crystal & symmetry & case & functional & HSE06 refractive index at 248 nm & optical birefringence at a wavelength of 248 nm based on the HSE06 electronic structure \\
\hline
CoFe2As2P4 & P-1 & wavelength: 248 & DFT-HSE06 & 3.44 & 0.583 \\